DFT results

* tetragonal Ag3In2Zn (P4/mmm): hybrid DFT (HSE06) unit cell volume 115.4 Å³, number of atoms in the cell 6
* cubic Mg6O8Sn (Fm-3m): DFT-PBEsol volume of the unit cell 625.7 Å³, number of formula units Z 4
* orthorhombic AlF6TlV (Imma): r²SCAN+U cell volume V (36 atoms) 512.6 Å³, volume per atom 14.24 Å³
* B3 BeS: r²SCAN+D3(BJ) cell volume V 114.3 Å³, number of formula units Z 4